## Ga2InAuBa (Imm2)
r2SCAN meta-GGA results
energy above hull: 24 meV/atom
cohesive energy: 3.29 eV/atom
states at Fermi level: 0.39 per eV per atom
unenhanced Sommerfeld coefficient: 4.65 mJ/(mol K²)
density: 8.04 g/cm³
formation energy with spin-orbit coupling: -0.594 eV/atom

## Al5CuNi4 (P4/mmm)
r2SCAN meta-GGA results
energy above hull: 9 meV/atom
cohesive energy: 4.64 eV/atom
states at Fermi level: 0.34 per eV per atom
unenhanced Sommerfeld coefficient: 8.1 mJ/(mol K²)
density: 6.02 g/cm³